DFT results

compound, method, interfacial energy [J/m2]
film of VSb2 on AlN(000-1), DFT-r2SCAN, 2.03
ScRh on GaAs(001), DFT-r2SCAN, 0.55